Within r2SCAN, Ge1 Hf1 Ir4 Sb3 Ti3 (space group P-4m2, No. 115) is found to have a magnetic moment of 0.00 μB per formula unit.